Computed values

r2SCAN-L run on cubic LiZrIrNi in F-43m, no. 216 finished: unit-cell volume (16 atoms) = 238.8 Å³
PET-OMat-S (machine-learned potential) run on monoclinic GeSSe in Cc, no. 9 finished: conventional cell volume (12 atoms) = 334.2 Å³
PBE run on tetragonal SnSi2Ge3 in I-4m2, no. 119 finished: conventional cell volume (Z = 2) = 293.2 Å³
r2SCAN run on tetragonal Nb5Ge3 finished: unit cell volume (Z = 4) = 533.4 Å³, volume per atom = 16.67 Å³
r2SCAN+rVV10 run on tetragonal CsRbSr2Bi2 in P4mm, no. 99 finished: unit cell volume (6 atoms) = 288.5 Å³
r2SCAN run on LiGaSi2O6 in Aea2 finished: volume of the conventional unit cell = 520.0 Å³, number of atoms in the cell = 40
HSE06 run on monoclinic ZnCoSi2O6 in C2/c, no. 15 finished: unit cell volume (Z = 4) = 447.6 Å³
r2SCAN run on monoclinic La2Y3Au4 in P2_1/c, no. 14 finished: volume of the conventional unit cell (Z = 2) = 479.3 Å³